Task: estimate the r²SCAN+rVV10 and r²SCAN result for Bi1 Ge1 Te3 (P-31m).
Answer: wavenumber of the most intense infrared band 76 cm^-1, intensity of the strongest IR band 724 km/mol, IR intensity summed over all modes 1099 km/mol and highest polar longitudinal optical phonon frequency 232 cm^-1